1. BaAgSi, (11-20)-oriented slab, about 11 Å thick (on the ordered crystal's own axes): PBEsol calculated energy gap 0.0 eV
2. Ca2Pt5InAl2 (space group P4/mbm): r2SCAN unscreened intraband plasma energy 5.00 eV, minimum unscreened ħω_p over polarizations 4.01 eV, lowest volume plasmon energy Ep 15.70 eV, plasmonic figure of merit −ε′/ε″ at 633 nm 0.77, fraction of incident sunlight absorbed by an opaque specimen 31 %, visible light transmission (VLT) through a 10 nm film 30 %
3. ZrIr6Al5 (space group Cmmm): r2SCAN calculated energy gap 0.0 eV
4. Zn2AsCl (space group I-42d): r2SCAN EFG Vzz (Zn) -13.2 ×10²¹ V/m², EFG asymmetry parameter η at the Zn site 0.26, Zn quadrupolar coupling constant CQ (absolute value) 38.9 MHz, highest-frequency Zn NQR line 11.5 MHz, EFG Vzz (As) -0.25 ×10²¹ V/m², EFG asymmetry parameter η at the As site 0.00